wakefieldite (YVO₄), yttrium-site manganese; r2SCAN with HSE06 band edges (remark: further charges may be stable); zero-phonon transition energy for electron capture by the q = 0 defect 2.36 eV; structural relaxation energy after a defect of charge 0 captures an electron 1.45 eV; average phonon energy for electron capture in charge state 0 56 meV; lower-bound Huang-Rhys factor for capture of an electron by the defect with charge 0 26.0; luminescence peak if a centre of charge 0 captures an electron radiatively 0.91 eV
CrAmO6 [C2]; r2SCAN+rVV10; calculated Eg (monolayer) 1.56 eV; calculated monolayer band gap with spin-orbit coupling 1.45 eV
La₄₀O₆₀ glass, lithium interstitial, avg. over sites; DFT (r2SCAN) (remark: the same calculation in HSE06 failed its lab check; a learned potential made the glass); trap level Et − Ev (+/0) 3.43 eV
ScInS₃ [No. 36], indium-site magnesium, at the defect's most favorable μ limit; r2SCAN+rVV10 with HSE06 band edges; formation energy ΔEf with the Fermi level at the center of the bandgap 0.41 eV
Ca₂VO₄Cl [No. 57], vacancy on the chlorine sublattice, at the defect's most favorable μ limit; r2SCAN with HSE06 band edges (remark: further charges may be stable); formation energy ΔEf with the Fermi level at the center of the bandgap -0.66 eV
Cs₂Co₃(N₃)₈ [No. 14]; DFT (r2SCAN); energy separation to the next valence band of the same spin 0.03 eV
BaSrCu₂Se₂F₂ [No. 99], vacancy on the fluorine sublattice; r2SCAN with HSE06 band edges; trap level Et − Ev (+/0) 1.65 eV; trap depth Ec − Et (+/0) 0.88 eV
monoclinic ZrO₂ [No. 14], oxygen-site chlorine, Wyckoff 4e, x = 0.43, y = 0.17, z = 0.66; r2SCAN with HSE06 band edges (remark: further charges may be stable); luminescence band width at 300 K for capture of a hole by the defect with charge 0 0.56 eV
Cu₂ZnMnIn₂O₆ [No. 6]; r2SCAN+U; atomic volume 13 A^3/atom
Lu₂NiMnO₆ [No. 14], 600 K; r2SCAN+U; κ_lat 3.2 W m⁻¹ K⁻¹; κ_lat without phonon-isotope scattering 3.2 W m⁻¹ K⁻¹; lattice thermal conductivity at a crystallite size of 100 nm 2.5 W m⁻¹ K⁻¹; lattice component of thermal diffusivity 0.86 mm²/s; constant-volume volumetric heat capacity ρc_v 3.66 MJ/(m³ K); anharmonic linewidth/frequency (heat-capacity-weighted, %) 3.9
I-42d CuGaTe2(110) on I-42d CuAlTe2(110); r2SCAN+rVV10 with dielectric-dependent hybrid r2SCAN band edges; valence band offset of CuGaTe₂ with respect to CuAlTe₂ 0.35 eV
CuBe₂GaTe₄ [No. 121], hole transport; r2SCAN+SOC (remark: The undoped crystal's own electrons and holes change the coefficient by 10 μV/K or more up to 10¹⁸ per cm³ at 900 K, and the second set's often at heavier doping and lower temperature too. Those values hang on the gap, and on giving electrons and holes the same relaxation time. r2SCAN usually makes a gap too narrow. HSE06 gives these bands a gap of 1.37 eV); maximum power factor per unit relaxation time (PF/τ) at 300 K 5.4 ×10¹⁰ W/(m K² s); maximum power factor per unit relaxation time (PF/τ) at 600 K 20 ×10¹⁰ W/(m K² s); maximum power factor per unit relaxation time (PF/τ) at 900 K 39 ×10¹⁰ W/(m K² s)